DFT results

strontium silver tin phosphide (Sr₃Ag₂Sn₂P₄) in P3̄m1, on the lattice of Sr3Ag2Zn2P4 / PBEsol (remark: without LO-TO splitting) / top optical phonon: 313 cm⁻¹
ordered In₀.₂₅Ga₀.₇₅P₀.₇₅Sb₀.₂₅ in P3m1 / SOGGA (remark: without LO-TO splitting) / top optical phonon: 365 cm⁻¹
lithium strontium arsenide (LiSrAs) in P6̄m2 / SevenNet-l3i5 (machine-learned potential) (remark: without LO-TO splitting) / top optical phonon: 368 cm⁻¹
NS₂O in P1̄, at 4 GPa / HSE06+D3(BJ) (remark: without LO-TO splitting) / top optical phonon: 1248 cm⁻¹
GaAsO₄ in Cmmm / LDA (remark: without LO-TO splitting) / top optical phonon: 803 cm⁻¹
cesium palladium hydride (CsPd₂H) in Fd3̄m / MACE-MPA-0 (machine-learned potential) (remark: without LO-TO splitting) / top optical phonon: 997 cm⁻¹
Ag(O₂)F in C222₁ / r2SCAN (remark: without LO-TO splitting) / top optical phonon: 1413 cm⁻¹
titanium cobalt germanide (TiCoGe) in Pnma / PET-OMat-S (machine-learned potential) (remark: without LO-TO splitting) / top optical phonon: 309 cm⁻¹